Simulation summary

| formula | space group | system | functional | remark | result |
|---|---|---|---|---|---|
| tetragonal BeCdSn2As4 | I-4, #82 | absolute temperature 600 K | r2SCAN+rVV10 | - | median mean free path of heat-carrying phonons 85 nm; median speed of heat-carrying phonons 2.0 km/s; median lifetime of heat-carrying phonons 34 ps |
| orthorhombic YVCo3 | Pmmn, #59 | nonmagnetic calculation | r²SCAN | - | mass density 7.29 g/cm3; cohesion energy 4.49 eV/atom; density of states at the Fermi level 1.717 per eV per atom |
| LaMn2CmO6 | Pmc21 | - | r2SCAN+U shifted to the HSE06 gap | - | n∞ 2.38; optical permittivity ε_opt 5.64; refractive index at a wavelength of 589 nm 2.61; Δn(λ → ∞) 0.123; refractive-index anisotropy at 589 nm 0.249; direct absorption edge (α = 1 μm⁻¹) 2.43 eV |
| orthorhombic Pb3MgS4 | Cmmm, #65 | - | r²SCAN | - | calculated energy gap 0.6 eV |
| SrPt2ZnGa | I-4m2 | - | r²SCAN | - | interband contribution to ε2 at 0.5 eV 39; interband contribution to ε2 at 0.75 eV 36; interband contribution to ε2 at 1 eV 24; interband contribution to ε2 at 1.25 eV 22; interband contribution to ε2 at 1.5 eV 15; interband contribution to ε2 at 2 eV 12 |
| trigonal Y2Rh12Sb7 | P-3, #147 | - | r²SCAN | - | ⟨q_Bader⟩(Y) 1.80 e; ⟨q_Bader⟩(Rh) -0.51 e; ⟨q_Bader⟩(Sb) 0.36 e |
| monoclinic Y2GeTe4 | C2/m, #12 | - | r2SCAN and r2SCAN+rVV10 | - | optical permittivity ε_opt 12.2; lattice contribution to the permittivity ε_latt 33.8; refractive index 3.49; birefringence Δn 0.355; below-gap reflectance 0.308; high-frequency polarizability α∞ 42.9 Å³ per formula unit |
| tetragonal lanthanum vanadate | - | - | SCAN+rVV10 | - | formation energy from the elements -3.4 eV/atom |
| triclinic H3CdSI3 | P1, #1 | - | LDA | doubtful | hole effective mass mh* harmonically averaged over directions 0.959 m_e |
| tetragonal ZrTiSi | I4/mmm, #139 | (001) in-plane biaxial strain of +2.4% | HSE | - | lowest Γ-point phonon frequency excluding acoustic modes (imaginary reported as negative) 135.4 cm^-1 |
| hexagonal LaPdAuSn | P-6m2, #187 | - | r²SCAN | - | principal component of the electric field gradient at the palladium site 12.3 ×10²¹ V/m²; EFG asymmetry (Pd) 0.00; magnitude of the Pd quadrupole coupling constant 196 MHz; highest Pd NQR frequency 58.8 MHz; principal component of the electric field gradient at the tin site 11.5 ×10²¹ V/m²; EFG asymmetry (Sn) 0.00 |
| tetragonal Y5Sc4Pd4 | I4/m, #87 | - | r²SCAN | - | ⟨q_Bader⟩(Y) 1.36 e; ⟨q_Bader⟩(Sc) 0.86 e; ⟨q_Bader⟩(Pd) -2.56 e |